DFT results

Compound & Symmetry & Functional & Remark & Result & experiment \\
\hline
iron nickel germanide (Fe5Ni6Ge) & P4/mmm & r2SCAN meta-GGA & - & crystallographic density D_x 8.61 g cm⁻³; E_compound − E_competing phases 29 meV per atom; energy of cohesion 4.70 eV atom⁻¹; DOS(E_F) 0.65 per eV per atom & - \\
nickel cobalt sulfide (NiCoS4) & P2_1/c & r2SCAN meta-GGA & - & crystallographic density D_x 4.63 g cm⁻³; E_compound − E_competing phases 7 meV per atom; energy of cohesion 3.97 eV atom⁻¹; DOS(E_F) 0.16 per eV per atom & - \\
Y2Ni5Cu5 & Pmmm & r2SCAN meta-GGA & - & crystallographic density D_x 7.93 g cm⁻³; E_compound − E_competing phases 0 meV per atom; energy of cohesion 4.49 eV atom⁻¹; DOS(E_F) 0.56 per eV per atom & - \\
Dy-Cd compound Dy4Cd & I4/mmm & r2SCAN meta-GGA & - & crystallographic density D_x 8.64 g cm⁻³; DOS(E_F) 0.66 per eV per atom & - \\
AgCu2SbS4 & I-42m & r2SCAN meta-GGA & - & crystallographic density D_x 4.83 g cm⁻³; E_compound − E_competing phases 18 meV per atom; energy of cohesion 3.39 eV atom⁻¹ & - \\
calcium beryllium germanide (CaBe2Ge2) & P4/nmm & r2SCAN meta-GGA & - & crystallographic density D_x 4.27 g cm⁻³; E_compound − E_competing phases 28 meV per atom; energy of cohesion 3.80 eV atom⁻¹; DOS(E_F) 0.14 per eV per atom & density 4.21 g/cm³ (CaBe2Ge2 type, X-ray diffraction) \\
tetragonal molybdenum dioxide & - & r2SCAN+U & - & crystallographic density D_x 6.13 g cm⁻³; DOS(E_F) 0.095 per eV per atom & MoO2 (monoclinic, P21/c): density 6.44 g/cm³ \\
amorphous Si62Al23Ta15 oxynitride with 10% N & - & a learned potential & - & dens. 3.232 g cm⁻³; number density 69.512 atoms/nm³; mean cation coordination number 4.161 & - \\
InAl2P3 & Cc & r2SCAN meta-GGA & - & crystallographic density D_x 3.28 g cm⁻³; E_compound − E_competing phases 3 meV per atom; energy of cohesion 3.91 eV atom⁻¹ & - \\
amorphous Hf54Al19Si19Sr8 oxide & - & r2SCAN+rVV10 & a learned potential made the glass & dens. 6.715 g cm⁻³; E-modulus 126.484 GPa; mean cation coordination number 5.578; average bond length 2.043 Å; per-atom formation energy -3.471 eV atom⁻¹ & - \\
Hf-Zn-Ga compound HfZnGa2 & P4/mmm & DFT (PBEsol) & - & crystallographic density D_x 10.00 g cm⁻³; E_compound − E_competing phases -5 meV per atom; DOS(E_F) 0.26 per eV per atom & - \\
strontium cobalt scandium sulfide (SrCoSc2S6) & Cm & r2SCAN meta-GGA & - & crystallographic density D_x 3.59 g cm⁻³; E_compound − E_competing phases 84 meV per atom; energy of cohesion 4.90 eV atom⁻¹; DOS(E_F) 0.07 per eV per atom & - \\
amorphous 76.7SiO2-19.7MgO-3.6B2O3 (mol%) & - & r2SCAN+rVV10 & a learned potential made the glass & dens. 2.295 g cm⁻³; E-modulus 66.357 GPa; mean cation coordination number 4.023; average bond length 1.691 Å; per-atom formation energy -2.925 eV atom⁻¹ & - \\
yttrium gallium oxide (Y3GaO) & Pnma & r2SCAN meta-GGA & - & crystallographic density D_x 5.51 g cm⁻³; E_compound − E_competing phases 63 meV per atom; energy of cohesion 5.16 eV atom⁻¹; DOS(E_F) 0.44 per eV per atom & - \\
PmMg2Cu4Ge4 & I4/mmm & r2SCAN meta-GGA & - & crystallographic density D_x 6.63 g cm⁻³; E_compound − E_competing phases 7 meV per atom; DOS(E_F) 0.26 per eV per atom & - \\
amorphous 70.8ZnO-12.4Ga2O3-16.9SiO2 (mol%) & - & r2SCAN+rVV10 & a learned potential made the glass & dens. 4.843 g cm⁻³; E-modulus 90.079 GPa; mean cation coordination number 4.217; average bond length 1.910 Å; per-atom formation energy -1.944 eV atom⁻¹ & - \\